Computed values

Q: What does DFT-r2SCAN give for NiDy2As2 (P6_3/mmc, #194)?
A: The formation energy relative to the convex hull is 27 meV per atom, the D(EF) is 0.23 per eV per atom, the unrenormalised electronic heat capacity coefficient is 2.70 mJ/(mol K²) and the crystal density is 8.67 g cm⁻³.

Q: What does PBEsol+DMFT give for PtMoHf2 (Fm-3m, #225)?
A: The γel is 3.676 mJ/(mol K²).